First-principles data

DFT-PBEsol run on ordered Sr₀.₅Ca₀.₅Cd₂Bi₂ (No. 10) finished: cell volume V = 306.9 Å³, number of atoms in the cell = 10
DFT-PBE run on VFe₅Si₂ (No. 123) finished: cell volume V (8 atoms) = 87.84 Å³
DFT-PBEsol run on BaAgZn₂ (No. 160) finished: cell volume V (hexagonal axes, 12 atoms) = 296.3 Å³
r2SCAN+SOC run on Ag2Al (P4/nmm) finished: cell volume V = 100.6 Å³, number of atoms in the cell = 6, volume per atom = 16.76 Å³
TM run on CaLaY₂Te₄ (No. 10) finished: cell volume V = 242.4 Å³, number of formula units Z = 1
DFT (LDA) run on VNbMoP₃ (No. 146) finished: cell volume V (hexagonal axes, Z = 3) = 254.4 Å³, volume per atom = 14.13 Å³
DFT-PBEsol run on AlVO₂Se₂ (No. 65) finished: cell volume V (12 atoms) = 171.3 Å³
DFT (r2SCAN) run on Cs₂Li₂CuGaSe₄ (No. 21) finished: cell volume V (20 atoms) = 524.0 Å³